DFT results

TiVB6 (space group Cm)
functional: DFT-PBEsol
conventional cell volume (Z = 2): 127.1 Å³

Pt3TeS4Se (space group R3)
functional: HSE06+D3
unit cell volume (hexagonal axes, 27 atoms): 534.5 Å³

irarsite (IrAsS) (space group P213)
functional: DFT-r2SCAN
unit cell volume: 196.2 Å³
number of atoms in the cell: 12
volume per atom: 16.35 Å³

SnGeO2 (space group Pmn21)
functional: rev-vdW-DF2
unit cell volume: 145.1 Å³
number of atoms in the cell: 8

CaAg2TiSSe3 (space group P1)
functional: DFT-PBEsol
volume of the unit cell (8 atoms): 191.3 Å³
volume per atom: 23.91 Å³

AlIn3N4 (space group Cmmm)
functional: DFT (LDA)
volume of the unit cell: 182.5 Å³
number of formula units Z: 2

Al2NiRu (space group Cmmm)
functional: MACE-MPA-0 (machine-learned potential)
volume of the unit cell (16 atoms): 206.1 Å³

IrMg2Si2 (space group P4/mbm)
functional: r2SCAN+SOC
conventional cell volume: 160.8 Å³
number of atoms in the cell: 10

Ti2TaSn (space group P42/mmc)
functional: PET-OMat-S (machine-learned potential)
unit-cell volume: 146.7 Å³
number of formula units Z: 2

Tl2SbSe3 (space group C2/m)
functional: r2SCAN+rVV10
cell volume V: 669.8 Å³
number of atoms in the cell: 24

SnY5Te5 (space group C2/m)
functional: r2SCAN+rVV10
cell volume V (22 atoms): 695.0 Å³

Mg3HfBe2B26 (space group P-1)
functional: r2SCAN+rVV10
volume of the conventional unit cell (Z = 1): 265.6 Å³

BaYLiTe3 (space group P21/m)
functional: DFT-HSE06
volume of the unit cell (12 atoms): 404.8 Å³

rhombohedral perovskite AlBiO3
functional: DFT-r2SCAN
unit cell volume (hexagonal axes): 333.9 Å³
number of formula units Z: 6
volume per atom: 11.13 Å³

SnGeS4 (space group I41/a)
functional: rev-vdW-DF2
volume of the unit cell (24 atoms): 582.8 Å³

VYF7 (space group P21/m)
functional: PBE+U
unit cell volume: 268.4 Å³
number of formula units Z: 2

Ni2CdO4 (space group I41/a)
functional: r2SCAN+U
cell volume (28 atoms): 307.2 Å³
volume per atom: 10.97 Å³

TbRbTe2 (space group R-3m)
functional: DFT-r2SCAN
cell volume (hexagonal axes, Z = 3): 452.8 Å³

MnAg6Br12 (space group R-3)
functional: r2SCAN+U+rVV10
unit cell volume (hexagonal axes, Z = 3): 1521 Å³
volume per atom: 26.68 Å³

Co2YP2 (space group I4/mmm)
functional: DFT-r2SCAN
cell volume: 137.6 Å³
number of formula units Z: 2

Al7FeNb2Ti2 (space group Imm2)
functional: DFT-r2SCAN
volume of the unit cell: 366.3 Å³
number of atoms in the cell: 24

RuSi4P4 (space group P1)
functional: DFT-HSE06
conventional cell volume (9 atoms): 149.7 Å³
volume per atom: 16.63 Å³

Ni3IrSi8 (space group Cmmm)
functional: DFT-PBEsol
volume of the conventional unit cell: 326.5 Å³
number of atoms in the cell: 24

MoNb6 (space group C2/m)
functional: r2SCAN+rVV10
unit cell volume (14 atoms): 244.7 Å³
volume per atom: 17.48 Å³

CdZn4S2Se3 (space group Imm2)
functional: DFT-HSE06
unit cell volume (20 atoms): 458.0 Å³
volume per atom: 22.90 Å³

Pd2Pt3 (space group C2/m)
functional: PET-OMAD-S (machine-learned potential)
unit-cell volume (10 atoms): 147.7 Å³
volume per atom: 14.77 Å³

Mn2In2Ge (space group P-3m1)
functional: DFT-r2SCAN
cell volume V: 97.15 Å³
number of formula units Z: 1

Pb5S2I6 (space group C2/m)
functional: B3LYP
remark: it relaxed far from the starting structure
cell volume V: 1124 Å³
number of formula units Z: 2

PbSr3Se (space group P4/mmm)
functional: r2SCAN+rVV10
unit cell volume: 184.2 Å³
number of formula units Z: 1
volume per atom: 36.85 Å³

Pb2Si3CGe4 (space group R3m)
functional: PET-MAD-S 1.6 (machine-learned potential)
volume of the conventional unit cell (hexagonal axes): 683.5 Å³
number of atoms in the cell: 30
volume per atom: 22.78 Å³

BaNb2C8N8 (space group P422)
functional: DFT-PBEsol
unit cell volume (Z = 1): 297.4 Å³
volume per atom: 15.65 Å³

CoBiSrSbO6 (space group Pc)
functional: r2SCAN+U
volume of the unit cell: 516.8 Å³
number of atoms in the cell: 40